Calculated properties

At the r2SCAN+D3(BJ) level, LaFCl2 [P6_3/mmc, hexagonal] shows a conventional cell volume of 192.7 Å³ and a number of formula units Z of 2.
At the LDA level, ordered Cd0.5Zn0.5S [F-43m, cubic] shows a volume of the conventional unit cell of 1373 Å³ and a number of atoms in the cell of 64.